Calculated properties

When holes in SbAs3Se6 in P21/m is calculated with r2SCAN+SOC (remark: The undoped crystal's own electrons and holes change the coefficient by 10 μV/K or more up to 10¹⁸ per cm³ at 600 K and up to 10¹⁹ at 900 K, and the second set's often at heavier doping and lower temperature too. Those values, of which some even have their sign reversed, hang on the gap, and on giving electrons and holes the same relaxation time. r2SCAN usually makes a gap too narrow. HSE06 gives these bands a gap of 0.91 eV), the (S²σ/τ)_max at T = 300 K is 9.2 ×10¹⁰ W/(m K² s), the (S²σ/τ)_max at T = 600 K is 16 ×10¹⁰ W/(m K² s) and the (S²σ/τ)_max at T = 900 K is 21 ×10¹⁰ W/(m K² s). When Ca₆Bi₃As in P2₁/c is calculated with r2SCAN+rVV10, the number of electrons in occupied 6s states per Bi atom is 1.8, the centre of gravity of the occupied Bi 6s states with respect to the top of the valence band is -9.80 eV, the number of electrons in occupied 6p states per Bi atom is 4.9, the centre of gravity of the occupied Bi 6p states with respect to the top of the valence band is -1.18 eV, the number of electrons in occupied 4s states per As atom is 1.8 and the centre of gravity of the occupied As 4s states with respect to the top of the valence band is -9.80 eV. When Sr2Rh2O7 in Fd-3m is calculated with r²SCAN, the closest Rh–O contact distance is 1.98 Å and the closest Sr–O contact distance is 2.26 Å. When Zr₉Nb₄O₃ in P6₃/mmc is calculated with r²SCAN, the imaginary part of the interband dielectric function at 0.5 eV is 83, the imaginary part of the interband dielectric function at 0.75 eV is 61, the imaginary part of the interband dielectric function at 1 eV is 46, the imaginary part of the interband dielectric function at 1.25 eV is 34, the imaginary part of the interband dielectric function at 1.5 eV is 34 and the imaginary part of the interband dielectric function at 2 eV is 26. We ran r²SCAN on Nd(HF)(BF₄)₂F in P2₁/m and found that its modulus of rigidity is 21.1 GPa, its Young's modulus of elasticity is 54.6 GPa, its Poisson ratio (ν) is 0.30, its density is 3.52 g/cm^3, its hydrostatic bulk modulus is 43.7 GPa and its A_U is 1.3. When p-type conduction in selenium disulfide in C2 is calculated with r2SCAN+SOC, the thermoelectric power at 300 K and a carrier density of 1e+18 cm⁻³ is 549 μV K⁻¹, the thermoelectric power at 300 K and a carrier density of 1e+19 cm⁻³ is 352 μV K⁻¹, the thermoelectric power at 300 K and a carrier density of 1e+20 cm⁻³ is 165 μV K⁻¹ and the thermoelectric power at 300 K and a carrier density of 1e+21 cm⁻³ is 54 μV K⁻¹. When Li₂PbCdBr₆ in R3 is calculated with r2SCAN+rVV10, the number of electrons in occupied 6s states per Pb atom is 2.0, the centre of gravity of the occupied Pb 6s states with respect to the top of the valence band is -6.30 eV, the number of electrons in occupied 6p states per Pb atom is 1.4, the number of electrons in occupied 4d states per Cd atom is 10, the centre of gravity of the occupied Cd 4d states with respect to the top of the valence band is -7.43 eV and the number of electrons in occupied 4p states per Br atom is 5.6. We ran GGA-PBEsol on Bi₂Sn₃As₆ in R3m and found that its E_f is -0.04 eV atom⁻¹. When YCrO₃(100) [Pnma] on a Te(101̄0) [P3₁21] substrate is calculated with r2SCAN+rVV10, the ideal work of separation is 0.50 J/m^2, the shortest distance across the interface is 2.50 Å and the interface dipole (ID) is -0.03 eV. When Co_In in indium antimonide-I (defect formation energy minimized over growth conditions) is calculated with r2SCAN+rVV10 with HSE06 band edges (remark: further charges may be stable), the formation energy (E_F = E_g/2) is 1.39 eV. When the SrMgPd₂Ga (100) surface in I4̄m2 (4.2 Å slab) is calculated with GGA-PBEsol (remark: doubtful), the electronic density of states near the Fermi level (within about 0.2 eV) is 0.433 states/eV per atom. When the hexagonal monocalcium aluminate (112̄0) surface (O-terminated, with 2 Al beneath, from the bulk band edges) is calculated with HSE, the VBM depth below vacuum is 8.47 eV. We ran r2SCAN+U on Li2UBr6 in C2/m and found that its Li-site V_zz is -0.047 ×10²¹ V/m², its quadrupole asymmetry parameter for lithium is 0.32, its magnitude of the Li quadrupole coupling constant is 0.046 MHz and its max. NQR freq. (Li) is 0.023 MHz. We ran r2SCAN+rVV10 on Gd₂BiO₂(001) [I4/mmm] on a FeNi₃(100) [Pm3̄m] substrate and found that its ideal work of separation is 2.95 J/m^2, its shortest distance across the interface is 2.87 Å and its ΔΦ (film relative to the substrate) is -0.894 eV. We ran r²SCAN on Cm(CN₂)F in Cmcm and found that its magnitude of the Cm spin magnetic moment with spin-orbit coupling is 6.36 μB. We ran GW (G₀W₀@r2SCAN) on antifluorite Mg2Ge in Fm-3m and found that its calculated electronic band gap is 0.76 eV. As measured, it has a band gap of 0.53 eV (300 K, indirect).